Calculated properties

According to r²SCAN+rVV10, C₈H₂₆Br₆O₄S₄Te (P1̄) has a calculated min. direct gap (incl. SOC) of 2.61 eV. According to r²SCAN, Hf₄W₁₄Bi (P4/mmm) (nonmagnetic calculation) has a formation energy of 0.02 eV per atom. At the r²SCAN level, Sc2NbRu5B2 (P4/mbm) shows a bare intraband plasma frequency ħω_p of 3.92 eV, a lowest unscreened intraband plasma energy over electric-field directions of 2.98 eV, a position of the lowest plasmon resonance of 11.64 eV, a percentage of solar radiation absorbed by an opaque slab of 45 %, a visible light transmittance of a 10 nm film of 17 % and a width of the hyperbolic frequency range of 0.00 eV. According to GGA-PBEsol, ZrHfN₂ (Pmmn) has a volume of 11.6 Å3/atom. At the HSE level, Ga₃ZrCl₇ (Cm) shows a calculated smallest direct gap of 3.14 eV and a calculated Eg^SOC of 3.09 eV. At the r²SCAN level, Y₂CuAuSi₂ (P6̄m2) shows a stiffness coefficient c11 of 210 GPa, a stiffness coefficient c12 of 74.7 GPa, a stiffness coefficient c13 of 74.2 GPa, a stiffness coefficient c33 of 112 GPa and a stiffness coefficient c44 of 52.5 GPa. At the r²SCAN level, La5Sc (Cmmm) shows a stiffness coefficient c11 of 38.1 GPa, a stiffness coefficient c12 of 15.4 GPa, a stiffness coefficient c13 of 16.1 GPa, a stiffness coefficient c22 of 43.0 GPa, a stiffness coefficient c23 of 15.8 GPa and a stiffness coefficient c33 of 37.1 GPa. According to r²SCAN, CuAuSi2 (P2/m) has an average QTAIM atomic volume of Cu of 13.5 Å³, an average QTAIM atomic volume of Au of 24.1 Å³ and an average QTAIM atomic volume of Si of 15.6 Å³. According to r²SCAN, MgNiRhAl (F-43m) (remark: metallic, and in good metals electrons carry most of the heat) has a Pugh ratio (K/G) of 2.53, a longitudinal sound velocity of 5.93 km/s, a S-wave velocity VS of 3.01 km/s, an average elastic wave velocity vm of 3.38 km/s, a Debye temperature TD of 426 K and a lower limit of lattice thermal conductivity of 1.2 W m⁻¹ K⁻¹. At the r²SCAN+U level, brackebuschite (Pb₂MnV₂O₈(OH)) shows a stiffness coefficient c46 of 3.1 GPa. At the r²SCAN level, Ho6Co2Al (Immm) shows a holmium 5d occupation number per atom of 2.1, an occupied Ho 5d band center relative to the Fermi level of -1.52 eV, a cobalt 3d occupation number per atom of 8.0, an occupied Co 3d band center relative to the Fermi level of -1.63 eV, an aluminum 3p occupation number per atom of 2.5 and an occupied Al 3p band center relative to the Fermi level of -1.69 eV. According to r²SCAN+rVV10, C₂₈H₂₈MnN₆O₁₂ (P1̄) has a calculated smallest direct gap of 1.28 eV. At the r²SCAN level, the (001) surface of InMo6Se4S4 (P1) shows a surface formation energy of 0.38 J m-2. At the r²SCAN level, Sc₂SiBSe (P6̄m2) shows a calculated band gap of 0.00 eV. At the r²SCAN+rVV10 level, SrCaCuO₂F₂ (Cmcm) shows a DOS within ~0.4 eV of EF of 0.102 states/eV per atom. According to r²SCAN+rVV10, Mg₂Ge(111) (Fm3̄m)/MoSe₂(0001) (P6₃/mmc) has a work of interfacial separation of 0.505 J m-2, a smallest cross-interface atomic separation of 2.76 angstrom and an interface dipole barrier of -1.19 eV. According to r²SCAN, LiNdTi2O6 (Pmc21) has a bulk modulus B0 of 142 GPa. At the r²SCAN level, TiMoCrMn (F4̄3m) shows a bare intraband plasma frequency ħω_p of 5.04 eV, a position of the lowest plasmon resonance of 10.81 eV, a percentage of solar radiation absorbed by an opaque slab of 38 %, a visible light transmittance of a 10 nm film of 10 % and an average interband ε₂ between 800 and 2500 nm of 34. According to r²SCAN, amorphous Hf48La37Al15 oxide (remark: a learned potential made the glass) has a total dielectric constant (electronic + ionic) of 19.947. At the r²SCAN level, SrYRh₂In₄ (Amm2) (remark: metallic, and in good metals electrons carry most of the heat) shows a Pugh ratio (K/G) of 2.73, a longitudinal sound velocity of 3.88 km/s, a S-wave velocity VS of 1.93 km/s, an average elastic wave velocity vm of 2.16 km/s, a Debye temperature TD of 228 K and a lower limit of lattice thermal conductivity of 0.54 W m⁻¹ K⁻¹. At the OFR2 level, TiAgCu2 (I4/mmm) (on the lattice of TiRhCu2) shows a DOS within ~0.2 eV of EF of 0.747 states/eV per atom and a Fermi-surface average of vF of 2.701 10⁵ m/s. According to r²SCAN, La₂Ni₃IrGe₄ (P4mm) has a density of states at the Fermi energy of 0.59 per eV per atom. According to r²SCAN, K2BC3N3 (Fdd2) has a c-axis electron effective mass of 2.8 m₀, an electron effective mass along the a axis of 9.2 m₀ and an effective mass of electrons along the crystallographic b axis of 9.3 m₀. At the optB86b-vdW level, an isolated sheet of La₂PbI₂ (P3̄m1) (3L) shows a cleavage energy of 0.23 J m-2.